Simulation summary

compound & space group & theory & energy above hull (E_hull) [meV per atom] & E_coh [eV/atom] & total density of states (TDOS) at E_F [per eV per atom] & γ_band [mJ/(mol K²)] & mass per unit volume [g/cm^3] & expt. \\
\hline
BaSr2Ca9 & P4/mmm & DFT-r2SCAN & 28 & 2.01 & 1.02 & 28.9 & 1.98 & - \\
FeNi2 & Cmcm & DFT-r2SCAN & 137 & 4.64 & 0.99 & 7.02 & 8.71 & FeNi2 (awaruite, Pm-3m): density 8.1 g/cm³ (natural mineral, specific gravity, minor Co, S and SiO2) \\